Calculations on Cd2HgTe3 (#9) with PET-OMAD-S (machine-learned potential) yield a unit cell volume of 825.1 Å³ and a number of atoms in the cell of 24.
With DFT-LDA, we obtain for zinc tin antimonide (#160) a unit cell volume (hexagonal axes) of 369.4 Å³, a number of formula units Z of 3 and a volume per atom of 30.79 Å³.
Calculations on cobalt dioxide (#205) with r2SCAN+U yield a unit cell volume (Z = 4) of 113.6 Å³.
With r²SCAN, we obtain for Zr2CoSi2 (C2/m) a unit cell volume (20 atoms) of 320.0 Å³.